Calculations on Al5Cu3PtIr (P4mm) with DFT (PBEsol) yield a unit cell volume of 133.5 Å³, a number of atoms in the cell of 10 and a volume per atom of 13.35 Å³.
With rVV10, we obtain for Ca2HFBr2 (P-4m2) a unit cell volume (Z = 1) of 120.0 Å³.
Calculations on MgB2TiO6 (R-3) with MACE-MPA-0 (machine-learned potential) yield a unit cell volume (hexagonal axes) of 283.4 Å³ and a number of atoms in the cell of 30.
With DFT (PBEsol), we obtain for Zn2Co3Nb2 (R-3m) a unit cell volume (hexagonal axes, Z = 3) of 287.5 Å³.